First-principles data

## Ca2LaCu6 (space group P6/mmm), (0001) surface, ending in 6 Cu over Ca2La
r²SCAN results
E$_{vac}$ − E$_F$: 4.40 eV

## Cs$_4$ZrTe$_4$ (space group C2/c)
r²SCAN+rVV10 results
K$_0$: 13 GPa